[DFT-LDA] CaPdSi [P4/nmm]: cell volume (6 atoms) = 115.6 Å³, volume per atom = 19.27 Å³
[r2SCAN meta-GGA] monoclinic BaLaThAu₃Bi₄ [Cc]: unit cell volume (40 atoms) = 1154 Å³, volume per atom = 28.85 Å³
[PET-OMat-S (machine-learned potential)] AlSb [Cmcm]: unit cell volume = 197.4 Å³, number of formula units Z = 4, volume per atom = 24.68 Å³
[r2SCAN meta-GGA] Heusler Ni₂TiGa [Fm3̄m]: conventional cell volume = 198.4 Å³, number of atoms in the cell = 16
[r2SCAN meta-GGA] rhombohedral Pt₄Si₇ [R3̄m]: volume of the unit cell (hexagonal axes) = 1053 Å³, number of atoms in the cell = 66, volume per atom = 15.96 Å³
[r2SCAN meta-GGA] trigonal Y₃Mg₂Ga [P3̄m1]: cell volume (6 atoms) = 153.7 Å³
[PET-OMat-S (machine-learned potential)] orthorhombic BAl₂PAs₂ [Immm]: conventional cell volume = 193.0 Å³, number of atoms in the cell = 12, volume per atom = 16.09 Å³
[DFT (PBEsol)] cubic perovskite strontium cobaltite: cell volume (5 atoms) = 53.77 Å³, volume per atom = 10.75 Å³
[r2SCAN meta-GGA] monoclinic CoNiSi₂ [P2₁]: unit cell volume (Z = 4) = 172.3 Å³
[r2SCAN meta-GGA] tetragonal Sc₅AgHg₂ [I4/mcm]: volume of the unit cell (32 atoms) = 698.6 Å³
[r2SCAN meta-GGA] tetragonal Zr₂TaRu₅B₂ [P4/mbm]: cell volume V (Z = 2) = 276.0 Å³
[r2SCAN meta-GGA] orthorhombic Hg₄FeSe₅ [Imm2]: volume of the unit cell = 560.0 Å³, number of formula units Z = 2